Calculated properties

orthorhombic La$_3$IrSi$_2$ (Pnma)
functional: r²SCAN
shear modulus μ: 27.5 GPa
E: 71.8 GPa
Poisson ratio: 0.31
volumetric mass density: 7.04 g cm⁻³
incompressibility K: 59.9 GPa
universal anisotropy factor A$_U$: 0.73

monoclinic MgAu$_2$GeS$_2$Se$_2$ (C2)
functional: r²SCAN
calculated E$_g$: 1.44 eV

tetragonal Ni$_6$GaSi (P4/mmm)
functional: r²SCAN
magnetic moment: 0.16 μB per atom

BiBrTe/MoSi$_2$N$_4$ bilayer
functional: r2SCAN+rVV10
areal binding energy: 14.6 meV/Å²
interlayer separation: 3.55 Å
dipole-induced potential step at the interface: 0.115 eV

tetragonal K$_2$CdSiSe$_4$ (I$\bar{4}$2m)
functional: r²SCAN
remark: without LO-TO splitting
maximum zone-center phonon frequency (no LO-TO splitting): 428 cm^-1

rhombohedral La$_3$Ir$_8$Sn (R3m)
functional: r²SCAN
volumetric mass density: 15.3 g cm⁻³

Ba6P3N (R-3)
functional: r2SCAN+rVV10
E_above_hull: 70 meV atom⁻¹
energy of cohesion: 3.93 eV atom⁻¹
volumetric mass density: 4.26 g cm⁻³

tetragonal KCuC$_2$ (P4$_2$/mmc)
functional: HSE
remark: doubtful
m$_h$* (harmonic average over directions): 1.183 mₑ

tetragonal ZnP$_4$ (P4$_1$2$_1$2), valence-band holes
functional: r2SCAN with spin–orbit coupling
remark: The undoped crystal's own electrons and holes change the coefficient by 10 μV/K or more up to 10¹⁸ per cm³ at 900 K, and the second set's often at heavier doping and lower temperature too. Those values hang on the gap, and on giving electrons and holes the same relaxation time. r2SCAN usually makes a gap too narrow. HSE06 gives these bands a gap of 1.55 eV
Seebeck coefficient at 900 K and a carrier concentration of 1e+18 cm⁻³: 528 μV/K
Seebeck coefficient at 900 K and a carrier concentration of 1e+19 cm⁻³: 586 μV/K
Seebeck coefficient at 900 K and a carrier concentration of 1e+20 cm⁻³: 392 μV/K
Seebeck coefficient at 900 K and a carrier concentration of 1e+21 cm⁻³: 194 μV/K

hexagonal Ta$_4$C$_2$SbAs (P$\bar{6}$m2), Mössbauer signal from 121Sb nuclei
functional: r²SCAN
isomer shift (IS) at the Sb site relative to InSb: 1.08 mm/s
Sb quadrupole coupling constant: 4.83 mm/s
electric field gradient V$_{zz}$ at Sb: -11.0 ×10²¹ V/m²
antimony electric field gradient (EFG) asymmetry parameter: 0.00

monoclinic CeCuOTe (P2$_1$/m)
functional: HSE
calculated E$_g$: 2.10 eV

Y3Mg3Cu2Au (P-62m)
functional: r²SCAN
4d orbital population per Y atom (occupied states): 2.3
yttrium 4d band centre (filled states only, Fermi level at zero): -1.64 eV
3d orbital population per Cu atom (occupied states): 9.7
copper 3d band centre (filled states only, Fermi level at zero): -3.12 eV
5d orbital population per Au atom (occupied states): 9.7
gold 5d band centre (filled states only, Fermi level at zero): -5.27 eV

C11H5AuCl2F5N (P-1)
functional: HSE
calculated minimum direct band gap: 3.47 eV
calculated fundamental gap including spin–orbit effects: 3.47 eV
calculated minimum direct band gap with spin-orbit coupling: 3.47 eV

triclinic TlIrH$_2$Cl$_8$ (P$\bar{1}$)
functional: r2SCAN with spin–orbit coupling
r2SCAN band gap with spin-orbit coupling: 1.15 eV

orthorhombic In$_2$S$_3$ (Fddd)
functional: r²SCAN
electron effective mass along a: 0.43 mₑ
electron m* (∥ b): 0.47 mₑ
electron mass parallel to the c-axis: 3.1 mₑ

BaScV2O8 (P-3m1)
functional: r²SCAN
hyperbolic spectral bandwidth Δ(ħω): 0.18 eV
mean interband ε″ (800–2500 nm): 0.59